Formula; Symmetry; Functional; Tc obtained by solving the anisotropic Eliashberg equations [K]
OTi3; P6322, no. 182; anisotropic Eliashberg theory in PBEsol; 3.2
CaMg; Pm-3m; anisotropic Eliashberg theory in PBEsol; 0.0